DFT results

AgCoSe4 (P2/m) by r2SCAN meta-GGA → dip position in the reflection spectrum 520 nm, reflectance R(λ_dip) 43 %
AgSeS (R3m) by r2SCAN meta-GGA → dip position in the reflection spectrum 450 nm, reflectance R(λ_dip) 13 %
Mg₄In₃Ga₂ intermetallic (C2/m) by r2SCAN meta-GGA → dip position in the reflection spectrum 670 nm, reflectance R(λ_dip) 72 %
Sr₂SnBi₂ intermetallic (P4/mbm) by r2SCAN+rVV10 → dip position in the reflection spectrum 690 nm, reflectance R(λ_dip) 42 %